Task: estimate the DFT (r2SCAN) result for Zn2RuTi3 in P4/mmm.
Answer: electronic DOS in a window of about ±0.4 eV centered on the Fermi energy 0.554 states/eV per atom

Q: What does DFT (r2SCAN) give for Ru5WSc2B2 in P4/mbm?
A: The imaginary part of the interband dielectric function at 0.5 eV is 28, the imaginary part of the interband dielectric function at 0.75 eV is 33, the imaginary part of the interband dielectric function at 1 eV is 22, the imaginary part of the interband dielectric function at 1.25 eV is 17, the imaginary part of the interband dielectric function at 1.5 eV is 18 and the imaginary part of the interband dielectric function at 2 eV is 27.

Task: estimate the r2SCAN+U result for Mn2K2Si3O9 in Pc.
Answer: average QTAIM charge of K 0.87 e, average QTAIM charge of Mn 1.55 e, average QTAIM charge of Si 3.32 e and average QTAIM charge of O -1.64 e

Task: estimate the r2SCAN+rVV10 result for Rb2TlPuSe4 in P2/m.
Answer: E_form -1.25 eV/atom

Task: estimate the r2SCAN+rVV10 result for the Heusler InCu2Tb (331) surface.
Answer: surface energy γ 1.65 J/m2

Q: What does DFT (r2SCAN) give for IrLi3H6 in Pnma?
A: The Ir–H nearest-neighbor distance is 1.64 Å and the Li–H nearest-neighbor distance is 1.85 Å.

Q: What does MACE-MPA-0 (machine-learned potential) give for TaPtCuAl in F-43m?
A: The frequency of the lowest Γ-point optical mode (negative values denote imaginary frequencies) is 88.49 1/cm.

Task: estimate the DFT (r2SCAN) result for AlZr3O in Cmcm (biaxially strained by +0.5% in the (001) plane).
Answer: a-axis length 3.407 Å, b-axis lattice constant 11.49 Å, cell length c 8.868 Å, density ρ 6.061 g/cm3, average nearest-neighbour interatomic distance 2.408 Å and smallest first-neighbour distance of aluminum 2.832 Å